Calculated properties

Within DFT (r2SCAN), tetragonal AsBaFMn [P4/nmm] is found to have a volume of the unit cell of 174.9 Å³, a number of atoms in the cell of 8 and a volume per atom of 21.86 Å³.
monoclinic Hg2Mg2Se3Te [Pm] was studied in WC, where its volume of the unit cell equals 227.5 Å³ and its number of formula units Z equals 1.
Within DFT (PBEsol), orthorhombic cesium bromodiiodide [Pnma] is found to have a volume of the unit cell of 679.5 Å³ and a number of formula units Z of 4.
Within DFT (PBE), orthorhombic CsLaTe3Zn [Cmcm] is found to have a volume of the unit cell (Z = 4) of 973.4 Å³.
monoclinic AlCu4 [C2/m] was studied in DFT (PBEsol), where its volume of the unit cell equals 121.1 Å³, its number of atoms in the cell equals 10 and its volume per atom equals 12.11 Å³.
NaMoGa2F6 [Fm-3m] was studied in MS1, where its volume of the unit cell equals 620.3 Å³ and its number of formula units Z equals 4.
trigonal CaCd2F6 [P-3m1] was studied in DFT (r2SCAN), where its volume of the unit cell (Z = 1) equals 118.4 Å³.
Within BLYP, orthorhombic ordered Ge0.5Si0.5O2 [Cmmm] is found to have a volume of the unit cell of 111.5 Å³ and a number of atoms in the cell of 12.